DFT results

HSE06+BSE gives YScO4 in Cm (+1% biaxial strain in the (010) plane) a binding energy E_b of the lowest-energy direct exciton of 1.215 eV, a spectral position of the lowest-energy bright exciton of 4.222 eV and a 589 nm refractive index with excitonic contributions included of 2.113. HSE06+BSE gives rhombohedral BiFeO3 in R3c a binding energy E_b of the lowest-energy direct exciton of 0.355 eV, a spectral position of the lowest-energy bright exciton of 3.171 eV and a 589 nm refractive index with excitonic contributions included of 2.699. As measured, BiFeO3 (R3c) has a refractive index of 3.22 (at 600 nm, 298 K, polycrystalline film, graded-index model, spectroscopic ellipsometry). HSE06+BSE predicts that NaZrPO5 in C2/c has a binding energy E_b of the lowest-energy direct exciton of 1.439 eV, a spectral position of the lowest-energy bright exciton of 4.877 eV, an onset energy of strong light absorption (abs. coeff. 10/μm) of 4.737 eV, a 589 nm reflectivity of 9.748 % and a n at 589 nm of 1.908. G0W0+BSE gives C2H12F6N6Ti in C2/m (+1.2% equibiaxial strain in (001)) (remark: doubtful: the cells may be in different spin or electronic states, so their differences needn't come from the stated change) a binding energy E_b of the lowest-energy direct exciton of 1.604 eV. G0W0+BSE gives CsNa2SbSeS3 in Cm a binding energy E_b of the lowest-energy direct exciton of 1.190 eV, a spectral position of the lowest-energy bright exciton of 3.456 eV and a 589 nm refractive index with excitonic contributions included of 2.044. HSE06+BSE predicts that KNaTa2O6 in Fm-3m (-4.5% biaxial strain in the (001) plane) has a binding energy E_b of the lowest-energy direct exciton of 0.453 eV and a 589 nm refractive index with excitonic contributions included of 2.279. HSE06+BSE predicts that α-AgAlO2 (+1.5% [11-20] uniaxial strain) has a binding energy E_b of the lowest-energy direct exciton of 0.412 eV, a spectral position of the lowest-energy bright exciton of 3.911 eV, an onset energy of strong light absorption (abs. coeff. 10/μm) of 3.689 eV, a 589 nm reflectivity of 17.84 % and a n at 589 nm of 2.462. HSE06+BSE predicts that CaMgTi4O10 in Amm2 has a binding energy E_b of the lowest-energy direct exciton of 1.343 eV, a spectral position of the lowest-energy bright exciton of 4.013 eV and a 589 nm refractive index with excitonic contributions included of 1.980. HSE06+BSE gives In3VO7 in R3m (-1% equibiaxial strain in (0001)) a binding energy E_b of the lowest-energy direct exciton of 1.398 eV, a spectral position of the lowest-energy bright exciton of 3.463 eV and a 589 nm refractive index with excitonic contributions included of 2.045. HSE06+BSE gives CsHSe in P2_1/m a binding energy E_b of the lowest-energy direct exciton of 1.122 eV and a spectral position of the lowest-energy bright exciton of 2.585 eV. HSE06+BSE predicts that Mg2SbPO6 in Cmcm has a binding energy E_b of the lowest-energy direct exciton of 1.090 eV and a 589 nm refractive index with excitonic contributions included of 1.901. HSE06+BSE gives ordered Mg1.5Zn0.5GeO4 in P-3m1 (constrained to the Mg3ZnSi2O8 lattice) a binding energy E_b of the lowest-energy direct exciton of 0.629 eV and a 589 nm refractive index with excitonic contributions included of 1.805. HSE06+BSE gives Ba2MgB2O6 in R-3m a binding energy E_b of the lowest-energy direct exciton of 0.688 eV and a 589 nm refractive index with excitonic contributions included of 1.899. HSE06+BSE gives beta-tridymite SiO2 (under +0.75% shear between [11-20] and [0001]) a binding energy E_b of the lowest-energy direct exciton of 1.378 eV and a 589 nm refractive index with excitonic contributions included of 1.496. Experiment gives unstrained SiO2 (tridymite, P63/mmc) a refractive index of 1.47 (high-temperature polymorph). Experiment gives unstrained SiO2 (α-quartz, P3121) an exciton binding energy of 0.6 eV (single crystal, approximate, absorption edge minus first exciton peak).